Computed values

1. MnCr2Ti3(PO4)6 (space group P1): r2SCAN+U avg. Bader charge (Mn) 1.63 e, avg. Bader charge (Cr) 1.60 e, avg. Bader charge (Ti) 2.48 e, avg. Bader charge (P) 3.90 e, avg. Bader charge (O) -1.49 e
2. tetragonal CaNiAs (space group I4_1md, tetragonal): DFT-r2SCAN avg. Bader charge (Ca) 1.41 e, avg. Bader charge (Ni) -0.35 e, avg. Bader charge (As) -1.06 e
3. RbAcSiS4 (space group P21/m): r2SCAN+rVV10 avg. Bader charge (Rb) 0.85 e, avg. Bader charge (Ac) 2.10 e, avg. Bader charge (Si) 2.70 e, avg. Bader charge (S) -1.41 e
4. tetragonal Rb2KSbSe4 (space group I-42m, tetragonal): r2SCAN+rVV10 avg. Bader charge (Rb) 0.80 e, avg. Bader charge (K) 0.81 e, avg. Bader charge (Sb) 1.17 e, avg. Bader charge (Se) -0.90 e
5. monoclinic Li2SrThSe4 (space group P2/m, monoclinic): r2SCAN+rVV10 avg. Bader charge (Li) 0.91 e, avg. Bader charge (Sr) 1.48 e, avg. Bader charge (Th) 2.23 e, avg. Bader charge (Se) -1.38 e
6. NiF2 (space group Pbcn): r2SCAN+U avg. Bader charge (Ni) 1.51 e, avg. Bader charge (F) -0.75 e
7. monoclinic CaFe2Br8 (space group C2/m, monoclinic): r2SCAN+U+rVV10 avg. Bader charge (Ca) 1.57 e, avg. Bader charge (Fe) 1.41 e, avg. Bader charge (Br) -0.55 e
8. rhombohedral Y8SiSe4S3 (space group R-3m, rhombohedral): DFT-r2SCAN avg. Bader charge (Y) 1.72 e, avg. Bader charge (Si) -2.30 e, avg. Bader charge (Se) -1.55 e, avg. Bader charge (S) -1.75 e
9. Ba2MgPd4Bi3 (space group P-4m2): r2SCAN+rVV10 avg. Bader charge (Ba) 1.26 e, avg. Bader charge (Mg) 1.44 e, avg. Bader charge (Pd) -0.88 e, avg. Bader charge (Bi) -0.15 e
10. Mg2ZnMnO4 (space group I-42m): r2SCAN+U avg. Bader charge (Mg) 1.73 e, avg. Bader charge (Zn) 1.24 e, avg. Bader charge (Mn) 1.42 e, avg. Bader charge (O) -1.53 e
11. hexagonal YRh2 (space group P6_3/mmc, hexagonal): DFT-r2SCAN avg. Bader charge (Y) 1.65 e, avg. Bader charge (Rh) -0.82 e
12. TlCeZnSe3 (space group Cmcm): r2SCAN+rVV10 avg. Bader charge (Tl) 0.61 e, avg. Bader charge (Ce) 1.79 e, avg. Bader charge (Zn) 0.70 e, avg. Bader charge (Se) -1.03 e
13. Ca3Mn2Cu2As4 (space group P-3m1): DFT-r2SCAN avg. Bader charge (Ca) 1.44 e, avg. Bader charge (Mn) 0.84 e, avg. Bader charge (Cu) -0.13 e, avg. Bader charge (As) -1.43 e
14. orthorhombic Mg14VSn (space group Amm2, orthorhombic): DFT-r2SCAN avg. Bader charge (V) -3.12 e, avg. Bader charge (Sn) -2.68 e
15. hexagonal FeOs2Be3 (space group P6_3/mmc, hexagonal): DFT-r2SCAN avg. Bader charge (Fe) -1.38 e, avg. Bader charge (Os) -1.51 e, avg. Bader charge (Be) 1.56 e
16. orthorhombic Y5CoIn2 (space group Pbam, orthorhombic): DFT-r2SCAN avg. Bader charge (Y) 1.32 e, avg. Bader charge (Co) -2.34 e, avg. Bader charge (In) -2.12 e
17. Rh3Zn2Ge2 (space group R-3m): DFT-r2SCAN avg. Bader charge (Rh) -0.57 e, avg. Bader charge (Zn) 0.44 e, avg. Bader charge (Ge) 0.41 e
18. Ba2Ag3ZnIn4 (space group P-4m2): DFT-r2SCAN avg. Bader charge (Ba) 1.28 e, avg. Bader charge (Ag) -0.66 e, avg. Bader charge (Zn) -0.26 e, avg. Bader charge (In) -0.08 e
19. SrAgIn2 (space group R3m): DFT-r2SCAN avg. Bader charge (Sr) 1.38 e, avg. Bader charge (Ag) -0.71 e, avg. Bader charge (In) -0.34 e
20. tetragonal ordered Pd3Sn0.75Ge0.25 (space group P4/mmm, tetragonal): DFT-r2SCAN avg. Bader charge (Pd) -0.26 e, avg. Bader charge (Sn) 0.88 e, avg. Bader charge (Ge) 0.48 e
21. orthorhombic La3Ag4Sn2Ge2 (space group Immm, orthorhombic): DFT-r2SCAN avg. Bader charge (La) 1.51 e, avg. Bader charge (Ag) -0.45 e, avg. Bader charge (Sn) -0.41 e, avg. Bader charge (Ge) -0.96 e
22. tetragonal Sr8Pd5Pt (space group I-4, tetragonal): DFT-r2SCAN avg. Bader charge (Sr) 1.28 e, avg. Bader charge (Pd) -1.67 e, avg. Bader charge (Pt) -1.88 e
23. cubic LiAlCr4S8 (space group F-43m, cubic): DFT-r2SCAN avg. Bader charge (Li) 0.88 e, avg. Bader charge (Al) 2.33 e, avg. Bader charge (Cr) 1.42 e, avg. Bader charge (S) -1.11 e
24. orthorhombic V2PdPt5 (space group Pbam, orthorhombic): DFT-r2SCAN avg. Bader charge (V) 1.39 e, avg. Bader charge (Pd) -0.20 e, avg. Bader charge (Pt) -0.51 e
25. tetragonal BaLaMg2Ru (space group P4/mmm, tetragonal): DFT-r2SCAN avg. Bader charge (Ba) 0.92 e, avg. Bader charge (La) 0.83 e, avg. Bader charge (Mg) 0.90 e, avg. Bader charge (Ru) -3.55 e
26. KNbSi2O7 (space group P4bm): DFT-r2SCAN avg. Bader charge (K) 0.89 e, avg. Bader charge (Nb) 2.94 e, avg. Bader charge (Si) 3.35 e, avg. Bader charge (O) -1.50 e
27. tetragonal Ti2Nb2Ni2C (space group I-4m2, tetragonal): DFT-r2SCAN avg. Bader charge (Ti) 1.32 e, avg. Bader charge (Nb) 0.95 e, avg. Bader charge (Ni) -1.27 e, avg. Bader charge (C) -2.01 e
28. orthorhombic Rh3Ga16 (space group Ccce, orthorhombic): DFT-r2SCAN avg. Bader charge (Rh) -1.00 e, avg. Bader charge (Ga) 0.19 e
29. tetragonal Mg4NiRh5 (space group P4/mmm, tetragonal): DFT-r2SCAN avg. Bader charge (Mg) 1.58 e, avg. Bader charge (Ni) 0.24 e, avg. Bader charge (Rh) -1.31 e
30. Mg3Rh2IrSn3 (space group P-62m): DFT-r2SCAN avg. Bader charge (Mg) 1.59 e, avg. Bader charge (Rh) -1.21 e, avg. Bader charge (Ir) -2.30 e, avg. Bader charge (Sn) -0.02 e
31. triclinic C9H18N4O6 (space group P1, triclinic): r2SCAN+rVV10 avg. Bader charge (C) 0.85 e, avg. Bader charge (H) 0.29 e, avg. Bader charge (O) -1.27 e, avg. Bader charge (N) -1.29 e
32. triclinic CuP10 (space group P-1, triclinic): r2SCAN+rVV10 avg. Bader charge (Cu) 0.29 e, avg. Bader charge (P) -0.03 e